{"compound": "CuAlTe2 (copper aluminum ditelluride)", "space_group": "Pm", "system": "at 0.5 gigapascals", "method": "LDA", "frequency of the lowest Γ-point optical mode (negative values denote imaginary frequencies) [1/cm]": 22.28}
{"compound": "NaTlTeCl6", "space_group": "P-31c", "method": "r2SCAN+rVV10", "conduction-band effective mass parallel to the ab plane [m0]": 1.8, "electron effective mass along [001] [m0]": 1.6}